## trigonal AgPt2Sr6 (P-31m)
r2SCAN meta-GGA results
unscreened Drude plasma energy: 2.35 eV
minimum unscreened ħω_p over polarizations: 1.99 eV
lowest plasmon frequency: 9.70 eV
−Re(ε)/Im(ε) at a wavelength of 633 nm: 0.88
absorptance averaged over the solar spectrum in the opaque limit: 43 %
luminous transmittance of a 10 nm thick film: 55 %

## Na2MnP2O7 (P-1), (100) surface, ending in O over MnO, from the bulk band edges
HSE06 hybrid DFT results
surface EA: 0.32 eV